Computed values

VCrPt₄ (space group Pmmm) by r2SCAN (remark: doubtful) → volume of the unit cell (6 atoms) 87.67 Å³